DFT results

Task: estimate the PET-OMat-S (machine-learned potential) result for ordered Al0.75Ga0.25P (P-43m, #215).
Answer: atomic volume 20.9 Å³ per atom